First-principles data

Formula & Symmetry & Case & Functional & Remark & Result \\
\hline
IrNi$_2$ & Cmcm, #63 & - & r2SCAN & - & saturation magnetisation μ_0M_s 0.64 T; spin polarisation at the Fermi level -37 % \\
tetragonal silver indium sulfide (110) with a tetragonal InGaAs$_2$(112) [zincblende (110)] overlayer, coincidence cell 2 & - & - & r2SCAN+rVV10 with HSE06 band edges & not checked against measurements & band offset VBM(InGaAs$_2$) − VBM(AgInS$_2$) 0.97 eV; band offset CBM(InGaAs$_2$) − CBM(AgInS$_2$) 0.07 eV \\
Cu$_2$Pd$_7$Mn$_2$ & Imm2, #44 & - & r2SCAN & - & largest magnetic moment from the spin density integrated over an atomic sphere 4.03 Bohr magnetons; avg. spin splitting (VBM − 1 eV to VBM) 0.027 eV; splitting between spin-up and spin-down bands averaged over the bottom 1 eV of empty states 0.051 eV; stabilization energy of the best altermagnetic state over the best competing magnetic state 2.1 meV per magnetic atom \\
amorphous tellurium-oxygen (33.3 at.% Te and 66.7 at.% O) & - & $\mathrm{O_{i}}$, site average & HSE06 & this method failed its lab check; a learned potential made the glass & effective Hubbard correlation energy U of the defect in the -1 charge state -1.15 eV \\
MgBa$_5$ & Cmmm, #65 & - & r2SCAN & - & energy above hull (E$_{hull}$) 67 meV per atom; atomisation energy per atom 1.94 eV atom⁻¹; mass density 3.54 g/cm³ \\
C$_2$H$_{12}$Cl$_4$N$_6$Zn & P-1, #2 & - & r2SCAN+rVV10 & - & m$_e$* at 10° from b 0.52 mₑ; electron m* at 12° relative to [10−1] 0.62 mₑ; electron m* at 28° relative to [101] 0.77 mₑ \\
Fe$_3$Ta$_7$B$_8$ & P6/mmm, #191 & - & r2SCAN & metallic, and in good metals electrons carry most of the heat & bulk/shear modulus ratio 1.40; longitudinal sound velocity 6.52 km s⁻¹; transverse speed of sound 3.95 km s⁻¹; v$_m$ 4.36 km s⁻¹; θ$_D$ 586 K; κ$_L$,min 1.6 W m-1 K-1 \\
SrCuSF & P4/nmm & electrons & r2SCAN with spin–orbit coupling & - & S (900 K, doping 1e+18 cm⁻³) -511 μV/K; S (900 K, doping 1e+19 cm⁻³) -316 μV/K; S (900 K, doping 1e+20 cm⁻³) -141 μV/K \\
Sc$_2$Tl$_3$SbS$_6$ & C2/m, #12 & - & r2SCAN & - & bulk/shear modulus ratio 1.79; longitudinal sound velocity 3.99 km s⁻¹; transverse speed of sound 2.26 km s⁻¹; v$_m$ 2.51 km s⁻¹; θ$_D$ 259 K; κ$_L$,min 0.57 W m-1 K-1 \\
a-Hf$_{0.47}$Al$_{0.25}$Zr$_{0.16}$Ta$_{0.12}$O$_x$ & - & - & r2SCAN & a learned potential made the glass & static relative permittivity 16.936 \\
CoMnNb & Imma, #74 & - & r2SCAN & - & L* value 82; redness (a*) -2; b* value 1; C* (CIELAB color) 2 \\
Zr$_5$Ge$_2$Sb$_2$ & Cmcm, #63 & $\mathrm{O_{i}}$ & r2SCAN & - & binding energy for single-O insertion 2.31 eV; lattice volume expansion due to a single oxygen interstitial 13.8 Å3; net cell magnetic moment change ΔM for one added O atom 0.00 Bohr magnetons \\
C$_{11}$H$_7$Br$_2$N$_5$O$_6$ & P-1, #2 & - & r2SCAN+rVV10 shifted to the HSE06 gap & - & n(0) 1.86; clamped-ion dielectric permittivity ε(∞) 3.48; real part of the complex refractive index at 589 nm 1.96; birefringence in the long-wavelength limit 0.560; birefringence (λ = 589 nm) 0.665; direct absorption onset at α = 1 μm⁻¹ 2.39 eV \\
YRb$_2$KI$_6$ & R-3, #148 & - & PBEsol & - & mean electronic dielectric constant ε$_∞$ 3.280; mean long-wavelength refractive index 1.811; optical birefringence (extraordinary minus ordinary) 0.038 \\
Pd$_4$Zr$_2$HfSb$_4$ & Pm, #6 & - & HSE06 & - & calculated E$_{gap}$ 0.00 eV \\
Fe$_6$LiGe$_5$ & R-3m, #166 & - & r2SCAN & - & enthalpy of formation -0.10 eV atom⁻¹ \\
Zn$_{11}$NiHf & C2/m, #12 & - & r2SCAN & - & free-carrier plasma frequency 4.85 eV; rms electron group velocity at E$_F$ 6.94 ×10⁵ m/s; ρ·λ 15.3 ×10⁻¹⁶ Ω m²; minimum plasma frequency 4.33 eV; ω$_p$,max 5.69 eV; best-axis ρλ 11.7 ×10⁻¹⁶ Ω m² \\
Cu3S2Cl2 & P2/m & - & r2SCAN & - & magnitude of e²qQ/h at the Cl site 14.3 MHz; Cl NQR frequency ν$_{NQR}$ (highest line) 7.23 MHz \\
PbMnIn2I6 & R3 & - & r2SCAN+U+rVV10 & - & mean atoms-in-molecules (AIM) basin volume for Pb 26.5 Å3; mean atoms-in-molecules (AIM) basin volume for Mn 13.7 Å3; mean atoms-in-molecules (AIM) basin volume for In 34.8 Å3; mean atoms-in-molecules (AIM) basin volume for I 49.1 Å3 \\
TaCa$_3$N$_3$ & Cmcm, #63 & N 1s level & HSE06 & - & binding energy with respect to the top of the valence band 394.97 eV \\
C$_{22}$H$_{16}$Ag$_4$N$_{14}$O$_{12}$ & P-1, #2 & - & r2SCAN+rVV10 & - & average net Bader charge per Ag atom 0.61 e; average net Bader charge per C atom 1.17 e; average net Bader charge per O atom -1.24 e; average net Bader charge per N atom -1.32 e; average net Bader charge per H atom 0.32 e \\
Ba2Sn3O8 & C2/m & O 1s core level, reference: IrO2, in space group 136 & r2SCAN & - & binding energy with respect to the top of the valence band 528.06 eV; core-level shift -1.94 eV; core-level shift in the initial-state approximation -3.55 eV; screening correction to the initial-state core-level shift 1.61 eV \\
ScMoB$_2$O$_6$ & R-3, #148 & - & HSE06, on the structure from r2SCAN+U, of the electrons alone, at long wavelengths & - & refractive index anisotropy (Δn) 0.093; index of refraction (n) 1.932 \\
PdNiP & P4/nmm, #129 & - & r2SCAN & - & PDOS(E$_F$) of nickel 3d orbitals per eV per atom of Ni 0.70; PDOS(E$_F$) of palladium 4d orbitals per eV per atom of Pd 0.39; PDOS(E$_F$) of phosphorus 3p orbitals per eV per atom of P 0.50 \\